r2SCAN meta-GGA predicts that Rb4ThO4 (space group C2/m) has a r2SCAN gap without the coupling of 1.51 eV.
r2SCAN meta-GGA gives RbGaHfSe3 (space group P21/m) a r2SCAN gap without the coupling of 0.23 eV.